r²SCAN+rVV10 shifted to the HSE06 gap run on monoclinic C6H13Cl2NO5 (space group #4) finished: n(589 nm, E ⊥ ab) = 1.59, RI at 589 nm (along b) = 1.63, refractive index na at 589 nm = 1.65
r²SCAN shifted to the HSE06 gap run on monoclinic Ce3LiNa2S6 (space group #12) finished: n(589 nm, E ⊥ ab) = 2.08, refractive index na at 589 nm = 2.23, RI at 589 nm (along b) = 2.23
r²SCAN+U shifted to the HSE06 gap run on rhombohedral FeMg2NbO6 (space group #146) finished: refractive index at 589 nm (E ⊥ c) = 2.18, refractive index n in the crystallographic c direction at λ = 589 nm = 2.10
r²SCAN+rVV10 shifted to the HSE06 gap run on rhombohedral Cs2S8SrU3 (space group #160) finished: refractive index at 589 nm (E ⊥ c) = 2.61, refractive index n in the crystallographic c direction at λ = 589 nm = 1.90
r²SCAN+rVV10 shifted to the HSE06 gap run on tetragonal Ag2Se4W (space group #121) finished: refractive index at 589 nm (E ⊥ c) = 3.58, refractive index n in the crystallographic c direction at λ = 589 nm = 4.03
r²SCAN+U shifted to the HSE06 gap run on rhombohedral As2Ni2O8Ra (space group #148) finished: refractive index at 589 nm (E ⊥ c) = 1.86, refractive index n in the crystallographic c direction at λ = 589 nm = 1.84
r²SCAN shifted to the HSE06 gap run on orthorhombic InO3RbSr (space group #63) finished: refractive index na at 589 nm = 1.82, RI at 589 nm (along b) = 1.84, refractive index n in the crystallographic c direction at λ = 589 nm = 1.83
r²SCAN shifted to the HSE06 gap run on orthorhombic O4PuSr2 (space group #55) finished: refractive index na at 589 nm = 1.91, RI at 589 nm (along b) = 1.96, refractive index n in the crystallographic c direction at λ = 589 nm = 1.98
r²SCAN shifted to the HSE06 gap run on orthorhombic La3O7Sb (space group #63) finished: refractive index na at 589 nm = 1.99, RI at 589 nm (along b) = 2.01, refractive index n in the crystallographic c direction at λ = 589 nm = 2.01
r²SCAN shifted to the HSE06 gap run on rhombohedral AsSYZn (space group #166) finished: refractive index at 589 nm (E ⊥ c) = 3.76, refractive index n in the crystallographic c direction at λ = 589 nm = 3.43
r²SCAN+rVV10 shifted to the HSE06 gap run on orthorhombic AgFrNpSe3 (space group #63) finished: refractive index na at 589 nm = 3.02, RI at 589 nm (along b) = 2.52, refractive index n in the crystallographic c direction at λ = 589 nm = 3.78
r²SCAN+rVV10 shifted to the HSE06 gap run on triclinic C16H14N4OS (space group #2) finished: refractive index for 589 nm light polarised at an angle of 40° to the a-axis = 1.74, principal refractive index at 589 nm (axis inclined 48° to c) = 1.92, RI at 589 nm (vibration direction 7° from b) = 1.95
r²SCAN shifted to the HSE06 gap run on rhombohedral barium carbodiimide (BaCN2) (space group #166) finished: refractive index at 589 nm (E ⊥ c) = 1.65, refractive index n in the crystallographic c direction at λ = 589 nm = 2.13
r²SCAN+rVV10 shifted to the HSE06 gap run on monoclinic AsBaH (space group #11) finished: principal refractive index at 589 nm (axis inclined 38° to c) = 2.81, refractive index for 589 nm light polarised at an angle of 31° to the a-axis = 2.88, RI at 589 nm (along b) = 2.90
r²SCAN shifted to the HSE06 gap run on trigonal CdO6PaTa (space group #163) finished: refractive index at 589 nm (E ⊥ c) = 2.20, refractive index n in the crystallographic c direction at λ = 589 nm = 1.97
r²SCAN shifted to the HSE06 gap with spin–orbit coupling run on PbLa2Br8 (space group C2/m) finished: principal refractive index at 589 nm (axis inclined 42° to c) = 2.06, RI at 589 nm (along b) = 2.23, refractive index for 589 nm light polarised at an angle of 42° to the a-axis = 2.24
r²SCAN shifted to the HSE06 gap run on trigonal CsF6NbRb (space group #163) finished: refractive index at 589 nm (E ⊥ c) = 1.48, refractive index n in the crystallographic c direction at λ = 589 nm = 1.47
r²SCAN+rVV10 shifted to the HSE06 gap run on triclinic Al2Se2Te2Zn (space group #1) finished: refractive index for 589 nm light polarised at an angle of 9° to the a-axis = 2.74, RI at 589 nm (vibration direction 37° from b) = 2.76, principal refractive index at 589 nm (axis inclined 32° to c) = 2.81
r²SCAN+rVV10 shifted to the HSE06 gap run on rhombohedral Bi6I12PbPt (space group #148) finished: refractive index at 589 nm (E ⊥ c) = 3.77, refractive index n in the crystallographic c direction at λ = 589 nm = 3.51
r²SCAN shifted to the HSE06 gap run on rhombohedral Nd6O12Pu (space group #148) finished: refractive index at 589 nm (E ⊥ c) = 2.10, refractive index n in the crystallographic c direction at λ = 589 nm = 2.05
r²SCAN shifted to the HSE06 gap run on K2TlNpO5 (space group Immm) finished: refractive index na at 589 nm = 2.06, RI at 589 nm (along b) = 2.09, refractive index n in the crystallographic c direction at λ = 589 nm = 2.02
r²SCAN+rVV10 shifted to the HSE06 gap run on monoclinic BeBr3Tl (space group #12) finished: refractive index for 589 nm light polarised at an angle of 20° to the a-axis = 2.04, principal refractive index at 589 nm (axis inclined 23° to c) = 2.07, RI at 589 nm (along b) = 2.07
r²SCAN shifted to the HSE06 gap run on SrAg2TeO6 (space group P21/c) finished: refractive index for 589 nm light polarised at an angle of 29° to the a-axis = 2.74, RI at 589 nm (along b) = 2.18, principal refractive index at 589 nm (axis inclined 60° to c) = 1.92
r²SCAN+rVV10 shifted to the HSE06 gap run on orthorhombic C6H6FN (space group #29) finished: refractive index na at 589 nm = 1.89, RI at 589 nm (along b) = 1.88, refractive index n in the crystallographic c direction at λ = 589 nm = 1.79
r²SCAN+U+rVV10 shifted to the HSE06 gap run on rhombohedral CaCl6MnTl2 (space group #148) finished: refractive index at 589 nm (E ⊥ c) = 1.94, refractive index n in the crystallographic c direction at λ = 589 nm = 1.92
r²SCAN+U shifted to the HSE06 gap run on triclinic CrH2LiO10P2V (space group #1) finished: refractive index for 589 nm light polarised at an angle of 28° to the a-axis = 1.88, principal refractive index at 589 nm (axis inclined 9° to c) = 1.92, RI at 589 nm (vibration direction 42° from b) = 2.05
r²SCAN shifted to the HSE06 gap with spin–orbit coupling run on RbBaPaO4 (space group I4mm) finished: refractive index at 589 nm (E ⊥ c) = 1.85, refractive index n in the crystallographic c direction at λ = 589 nm = 1.92
r²SCAN+rVV10 shifted to the HSE06 gap run on Tl4Nb2O7 (space group P-3m1) finished: refractive index at 589 nm (E ⊥ c) = 2.31, refractive index n in the crystallographic c direction at λ = 589 nm = 2.19
r²SCAN shifted to the HSE06 gap run on orthorhombic Ba2Nb2O7 (space group #36) finished: refractive index na at 589 nm = 2.13, RI at 589 nm (along b) = 2.10, refractive index n in the crystallographic c direction at λ = 589 nm = 2.16
r²SCAN shifted to the HSE06 gap run on monoclinic Ca3Ce2N6Th (space group #12) finished: principal refractive index at 589 nm (axis inclined 35° to c) = 2.74, RI at 589 nm (along b) = 3.08, refractive index for 589 nm light polarised at an angle of 47° to the a-axis = 3.11
r²SCAN shifted to the HSE06 gap run on rhombohedral BrCu6PS5 (space group #161) finished: refractive index at 589 nm (E ⊥ c) = 2.87, refractive index n in the crystallographic c direction at λ = 589 nm = 2.89
r²SCAN shifted to the HSE06 gap run on trigonal scandium sesquiselenide (Sc2Se3) (space group #163) finished: refractive index at 589 nm (E ⊥ c) = 3.29, refractive index n in the crystallographic c direction at λ = 589 nm = 3.33